Q: What does SOGGA11 give for GePb2Sn in Pmm2?
A: The heat of formation is 0.3 eV/atom.

Task: estimate the r2SCAN result for La2Ni4ZnGa3 in P-4m2.
Answer: heat of formation -0.5 eV/atom